First-principles data

Compound; Symmetry; Case; Method; Maximum spin magnetic moment on a single atom [Bohr magnetons]
FeBaSbO₆; P312, trigonal; AFM stacking of FM (10-10) layers; OFR2; 2.273